Au4ZnGa (space group Cmc21, orthorhombic) / r2SCAN / L* (CIELAB colour) 88 / color coordinate a* 0.00 / b* value 4 / C* (CIELAB color) 4